Sr3In4Sn4 [Immm]
functional: r²SCAN
energy above hull: 60 meV/atom
cohesive energy: 3.01 eV/atom
states at Fermi level: 0.36 per eV per atom
unenhanced Sommerfeld coefficient: 9.2 mJ/(mol K²)
density: 5.84 g/cm³
formation energy with spin-orbit coupling: -0.464 eV/atom

Ti3Ga [Pm-3n, no. 223]
functional: PBEsol+DMFT
electronic heat capacity coefficient γ: 16.580 mJ/(mol K²)

Cu2InBr8 [C2/m, no. 12]
functional: r²SCAN+rVV10
energy above hull: 119 meV/atom
cohesive energy: 2.55 eV/atom
states at Fermi level: 0.62 per eV per atom
unenhanced Sommerfeld coefficient: 16.1 mJ/(mol K²)
density: 4.36 g/cm³

LaRu4P12 [Im-3]
functional: r²SCAN
vibrational entropy (50 K): 15 J/(mol K)
vibrational entropy (100 K): 73 J/(mol K)
vibrational entropy (200 K): 226 J/(mol K)
vibrational entropy (298 K): 359 J/(mol K)
vibrational entropy (600 K): 629 J/(mol K)
vibrational entropy (1000 K): 840 J/(mol K)